Calculated properties

When otavite (CdCO3) in R-3c is calculated with DFT (LDA), the unit-cell volume (hexagonal axes, Z = 6) is 334.1 Å³.

We ran DFT (r2SCAN) on AlYBaO$_{4}$ in Imma, no. 74 and found that its unit-cell volume is 409.9 Å³, its number of formula units Z is 4 and its volume per atom is 14.64 Å³.

When SnSrCs$_{2}$GeS$_{4}$ in Cm, no. 8 is calculated with SevenNet-0 (machine-learned potential), the unit-cell volume is 587.2 Å³ and the number of atoms in the cell is 18.

When thorium nitride iodide (ThNI) in P4/nmm, no. 129 is calculated with vdW-DF-cx, the unit-cell volume is 152.3 Å³, the number of formula units Z is 2 and the volume per atom is 25.38 Å³.